Calculated properties

Ag6FeO4 [P6_3mc]
functional: r2SCAN
total spin moment: 0.00 μB/formula unit